compound & space group & method & result \\
\hline
Mn3HgSTe3 & P3m1 & PET-OMat-S (machine-learned potential) & unit cell volume (8 atoms) 244.9 Å³ \\
monoclinic rubidium manganese scandium selenide Rb$_{2}$MnSc$_{2}$Se$_{6}$ & C2/m, #12 & r2SCAN+rVV10 & unit cell volume (Z = 2) 608.5 Å³ \\
zinc-blende BeS & F-43m, #216 & PBEsol & conventional cell volume 113.1 Å³; number of atoms in the cell 8; volume per atom 14.14 Å³ \\
tetragonal intermetallic Y$_{2}$ZnBi$_{4}$ & P-4m2, #115 & r2SCAN+rVV10 & unit cell volume 196.2 Å³; number of atoms in the cell 7 \\
hexagonal hafnium niobium nitride HfNbN$_{2}$ & P6$_{3}$/mmc, #194 & r²SCAN & cell volume V (Z = 2) 89.20 Å³ \\
hexagonal intermetallic ReNi$_{5}$ & P-62m, #189 & vdW-DF-cx & volume of the unit cell (Z = 1) 66.38 Å³ \\
monoclinic Mg$_{8}$Cd$_{16}$Zn$_{7}$PdO$_{32}$ & C2/m, #12 & r2SCANh & unit cell volume 1440 Å³; number of formula units Z 2; volume per atom 11.25 Å³ \\
rhombohedral sodium yttrium copper sulfide NaY$_{2}$CuS$_{4}$ & R3m, #160 & r²SCAN & unit-cell volume (hexagonal axes) 514.8 Å³; number of formula units Z 3 \\
monoclinic Pd$_{2}$GeSi & Cm, #8 & LDA & volume of the unit cell 475.0 Å³; number of formula units Z 8 \\
tetragonal copper indium telluride CuInTe$_{2}$ & I-42d, #122 & r²SCAN & volume of the unit cell 485.0 Å³; number of atoms in the cell 16 \\
rhombohedral ordered AlP$_{0.5}$Sb$_{0.5}$ & R3m, #160 & LDA & unit cell volume (hexagonal axes) 287.9 Å³; number of atoms in the cell 12 \\
Ca4TeSIBr & P2/m & HSE06 & unit cell volume (Z = 1) 233.7 Å³; volume per atom 29.22 Å³ \\
tetragonal Ba$_{2}$Mg$_{2}$AsSbF$_{2}$ & P4mm, #99 & PBEsol & conventional cell volume 191.0 Å³; number of atoms in the cell 8 \\
cubic intermetallic BeAlCo$_{2}$ & Fm-3m, #225 & TPSS & unit-cell volume (Z = 4) 160.9 Å³; volume per atom 10.06 Å³ \\
monoclinic Ta$_{2}$Nb$_{2}$P$_{3}$N & C2, #5 & PET-MAD-S 1.6 (machine-learned potential) & unit cell volume (16 atoms) 234.5 Å³ \\
La6CdPb & Fm-3m & r²SCAN & unit-cell volume 1051 Å³; number of formula units Z 4; volume per atom 32.85 Å³ \\
tetragonal ordered Mg$_{0.25}$Cd$_{0.75}$Te & P-4m2, #115 & r2SCAN+rVV10 & unit-cell volume (8 atoms) 274.3 Å³ \\
rhombohedral lead europium chloride Pb$_{3}$EuCl$_{8}$ & R-3m, #166 & r2SCAN+rVV10 & unit cell volume (hexagonal axes, Z = 3) 1079 Å³ \\
tetragonal BaMgAsF & P4/nmm, #129 & PBEsol & cell volume (Z = 2) 181.8 Å³ \\
hexagonal intermetallic Pd$_{3}$Al & P6$_{3}$/mmc, #194 & SevenNet-0 (machine-learned potential) & cell volume 120.3 Å³; number of atoms in the cell 8 \\
tetragonal intermetallic YHfIr$_{2}$ & P4/mmm, #123 & LDA & unit cell volume (4 atoms) 71.16 Å³; volume per atom 17.79 Å³ \\
rhombohedral As$_{2}$SSe$_{2}$ & R-3m, #166 & r2SCAN+D3(BJ) & unit cell volume (hexagonal axes) 329.4 Å³; number of atoms in the cell 15 \\
Na2SrTeI2 & I4/mmm & r2SCAN+rVV10 & cell volume V 416.3 Å³; number of formula units Z 2 \\
rhombohedral mercury magnesium telluride Hg$_{5}$Mg$_{2}$Te$_{7}$ & R-3m, #166 & PET-OMat-S (machine-learned potential) & volume of the unit cell (hexagonal axes, Z = 3) 1200 Å³; volume per atom 28.57 Å³ \\